Calculated properties

## TaNi15Zn4 intermetallic (P4/mmm, No. 123)
r2SCAN results
net spin magnetic moment including spin–orbit interaction: 4.88 μB per formula unit

## lanthanum tantalum oxide (La6TaO12) (R-3, No. 148)
r2SCAN results
net spin magnetic moment including spin–orbit interaction: 0.98 μB per formula unit

## Ta4Mn5Al intermetallic (P4/mmm, No. 123)
r2SCAN results
net spin magnetic moment including spin–orbit interaction: 5.68 μB per formula unit

## americium tantalum oxide (Am3TaO7) (Cmcm, No. 63)
r2SCAN results
net spin magnetic moment including spin–orbit interaction: 17.52 μB per formula unit

## Cs3U2O7 (Cmcm)
r2SCAN+U results
net spin magnetic moment including spin–orbit interaction: 0.94 μB per formula unit

## Y3Ni8Pt intermetallic (R3m, No. 160)
r2SCAN results
net spin magnetic moment including spin–orbit interaction: 1.56 μB per formula unit

## cobalt protactinium oxide (Co2PaO4) (Imma, No. 74)
r2SCAN+U results
net spin magnetic moment including spin–orbit interaction: 5.00 μB per formula unit

## W2O2(PO4)(P2O7) (P-1)
r2SCAN+U results
net spin magnetic moment including spin–orbit interaction: 0.98 μB per formula unit

## Ba4Al3Sn intermetallic (Pmm2, No. 25)
r2SCAN results
net spin magnetic moment including spin–orbit interaction: 1.73 μB per formula unit

## Ba4PdBi intermetallic (C2/c, No. 15)
r2SCAN results
net spin magnetic moment including spin–orbit interaction: 0.31 μB per formula unit

## silver gold fluoride (Ag6AuF12) (P-1, No. 2)
r2SCAN results
net spin magnetic moment including spin–orbit interaction: 1.04 μB per formula unit

## thallium iron oxide (Tl2Fe2O7) (R-3m, No. 166)
r2SCAN+U results
net spin magnetic moment including spin–orbit interaction: 7.98 μB per formula unit